DFT results

At the r2SCAN level, SrMn2N3 in Cmcm (-0.75% biaxial strain in the (010) plane) shows a maximum first-shell bond length around manganese of 1.890 Å and a relative change in the (010) interplanar spacing of 0.593 %.